Q: What does DFT-PBEsol give for Ga3Al3P4As2 (Pmm2, #25)?
A: The volume of the unit cell is 252.8 Å³ and the number of atoms in the cell is 12.